Within r2SCAN+rVV10, RbNiPaTe$_3$ (space group #11) is found to have a computed E$_g$ of 0.0 eV.